DFT results

| formula | symmetry | case | method | remark | result | experimental value |
|---|---|---|---|---|---|---|
| Ca₆Zn₅Ge | No. 65 | - | r2SCAN meta-GGA | - | bare plasma frequency ωpl 4.12 eV; √⟨v_F²⟩ 5.90 ×10⁵ m/s; figure of merit ρ0λ 18.5 ×10⁻¹⁶ Ω m²; minimum plasma energy ħω_p 3.69 eV; max. plasma freq. 4.40 eV; product of bulk resistivity and mean free path (ρ0λ) along the optimal axis 16.2 ×10⁻¹⁶ Ω m² | - |
| RbErBeF₆ | No. 11 | - | r²SCAN shifted to the HSE06 gap | - | static refractive index n(0) 1.46; ε∞ 2.13; index of refraction n for 589 nm light 1.46; birefringence Δn at long wavelengths 0.012; refractive-index anisotropy at 589 nm 0.013; Abbe's number 120 | - |
| Cu₂Pa₄O₁₁ | No. 15 | - | r²SCAN+U | - | mass density 7.51 g/cc | - |
| indium dichloride | No. 52 | - | r²SCAN+rVV10 | - | formation energy relative to the convex hull 54 meV/atom; energy of cohesion 3.02 eV per atom; mass density 3.41 g/cc | InCl2 (phase not stated): density 3.655 g/cm³ (298 K) |
| K₃NpSb₂Se₆ | No. 12 | 237Np Mössbauer spectroscopy | r²SCAN+rVV10 | - | Np isomer shift δ (vs. NpAl₂) 22 mm/s | - |
| KBa₂BiO₅ | No. 71 | under biaxial strain of -1% in the (010) plane | DD-RSH-CAM | - | calculated bandgap 4.60 eV | - |
| WNi₆Ga | No. 123 | - | r2SCAN meta-GGA | - | total DOS at the Fermi energy calculated with SOC 0.76 per eV per atom | - |
| NaCo(CO3)(PO4) | P21 | - | r²SCAN+U | - | maximum sphere-projected spin moment 1.18 Bohr magnetons; stabilization energy of the best altermagnetic state over the best competing magnetic state -3.2 meV per magnetic atom | - |
| Y₂AgZn₇ | No. 115 | - | r2SCAN meta-GGA | - | Y 4d partial density of states at the Fermi level per eV per Y atom 1.27; Ag 4d partial density of states at the Fermi level per eV per Ag atom 0.053; Zn 3d partial density of states at the Fermi level per eV per Zn atom 0.010 | - |
| 3C-aluminium nitride | - | Alᵢ, in the growth limit that most favours this defect | r²SCAN with HSE06 band edges | further charges may be stable | formation energy at the VBM for charge state +3 -3.19 eV; formation energy at the VBM for charge state +2 0.47 eV; formation energy at the VBM for charge state +1 4.66 eV; formation energy at the VBM for charge state 0 9.13 eV | - |
| V(BF4)F | C2/c | - | r²SCAN+U | - | electric field gradient Vzz at V -7.93 ×10²¹ V/m²; V-site field-gradient asymmetry parameter 0.05; V NQCC (absolute value) 9.97 MHz; highest NQR transition frequency for V 2.14 MHz; electric field gradient Vzz at B 0.049 ×10²¹ V/m²; B-site field-gradient asymmetry parameter 0.31 | - |
| CaPdIn₂ | No. 63 | isolated Rh solute atom | r2SCAN meta-GGA | it replaces Pd | solution energy at the solubility limit -0.03 eV; ΔV -1.4 Å³ per solute atom | - |
| ThAu₂Al₂ | No. 129 | - | r2SCAN meta-GGA | - | dNN(Au–Al) 2.50 Å; dNN(Th–Al) 3.34 Å | - |
| wurtzite zinc telluride | - | - | r²SCAN+rVV10 | - | average net Bader charge per Zn atom 0.60 e; average net Bader charge per Te atom -0.60 e | - |
| Ca₂NiNbO₆ | No. 11 | - | r²SCAN+U | - | Pugh's ratio B/G 2.45; longitudinal sound velocity vL 7.18 km s⁻¹; shear sound velocity 3.69 km s⁻¹; average speed of sound 4.13 km s⁻¹; θD 546 K; amorphous limit of the lattice thermal conductivity 1.6 W m⁻¹ K⁻¹ | - |
| Fe₅Nb(PO₄)₆ | No. 146 | - | r²SCAN+U | the magnetic order is undecided | maximum magnetic moment on an individual atom 4.03 Bohr magnetons; magnetization 0.13 T; ferromagnetic stabilization energy relative to the lowest competing magnetic order -9 meV per magnetic atom | - |
| NaBaHgBi | No. 216 | under biaxial strain of +1.5% in the (111) plane | r2SCAN meta-GGA | doubtful | harmonic mean of the directional hole effective masses 0.775 m₀ | - |
| Sc3Au4Zn2 | C2/m | - | r2SCAN meta-GGA | - | Sc 3d partial density of states at the Fermi level per eV per Sc atom 0.88; Au 5d partial density of states at the Fermi level per eV per Au atom 0.068; Zn 3d partial density of states at the Fermi level per eV per Zn atom 0.006 | - |
| HgIn₂Te₄ | No. 121 | - | r²SCAN0 | - | static dielectric constant κ 12.4 | static permittivity 11.06 (defect stannite, single crystal, in the basal plane, 300 K, infrared reflectivity) |
| W₄GaGeC₂ | No. 187 | - | RPA@r²SCAN | - | E_f 0.11 eV per atom | - |
| CdAlBiSe | No. 160 | - | M06-2X | - | calculated Eg^dir 2.197 eV | - |
| CoTi₂S₄ | No. 227 | - | r2SCAN meta-GGA | - | average net Bader charge per Co atom 0.89 e; average net Bader charge per Ti atom 1.74 e; average net Bader charge per S atom -1.09 e | - |
| K₅CuSb₂ | No. 166 | - | r²SCAN+rVV10 | - | modulus of elasticity in shear 6.0 GPa; Young's modulus 16.2 GPa; Poisson's coefficient ν 0.35; mass density 2.99 g/cc; incompressibility K 18.5 GPa; elastic anisotropy (universal index) 13 | - |
| Sc₃Cu₄Si₂ | No. 189 | - | r²SCAN+SOC | - | DOS within ~0.2 eV of EF 0.498 states/eV per atom | - |